Q: What does DFT-r2SCAN give for trigonal barium magnesium silicide Ba2Mg12Si7 (P-3)?
A: The m* of holes parallel to the (001) plane is 1.8 m_e and the effective hole mass along the crystallographic c axis is 0.30 m_e.

Q: What does r²SCAN+U give for rhombohedral manganese(III) sulfate (Mn2(SO4)3) (R-3)?
A: The m* of holes parallel to the (001) plane is 30 m_e and the effective hole mass along the crystallographic c axis is 19 m_e.

Q: What does DFT-r2SCAN give for monoclinic calcium chromium nitride Ca5CrN5 (C2/m)?
A: The hole effective mass along the b axis is 1.3 m_e, the hole effective mass at 2 degrees from the crystallographic a direction is 1.6 m_e and the hole effective mass at 2° from the normal to the ab plane is 2.9 m_e.

Task: estimate the r²SCAN+rVV10 result for triclinic C6H24F2N12O10P2 (P1).
Answer: effective mass of holes at an angle of 2° to [011] 5.1 m_e

Q: What does r²SCAN+rVV10 give for trigonal IrPtI6Br (P312)?
A: The m* of holes parallel to the (001) plane is 0.57 m_e and the effective hole mass along the crystallographic c axis is 0.37 m_e.

Q: What does r²SCAN+rVV10 give for orthorhombic Bi3B5O12 (Pnma)?
A: The hole effective mass along the b axis is 2.2 m_e, the effective hole mass along the crystallographic c axis is 2.9 m_e and the m*_h,a is 5.2 m_e.

Task: estimate the r²SCAN+rVV10 result for CsYSnTe3 (P21/m).
Answer: hole effective mass along the b axis 0.74 m_e, effective mass of holes at an angle of 2° to [101] 0.87 m_e and effective mass of holes at an angle of 11° to [10−1] 21 m_e

Task: estimate the r²SCAN+rVV10 result for monoclinic lithium tetrachloroaurate (LiAuCl4) (C2/c).
Answer: hole effective mass along the b axis 0.92 m_e, hole effective mass perpendicular to the ab plane 3.5 m_e and m*_h,a 11 m_e